First-principles data

| formula | symmetry | functional | remark | total spin moment [μB per formula unit] |
|---|---|---|---|---|
| EuTiO3 | I4/mcm | PBEsol+U | other calculations of this phase find no net moment | 7.00 |
| vanadium disulfide | R-3m, rhombohedral | rVV10 | - | 0.57 |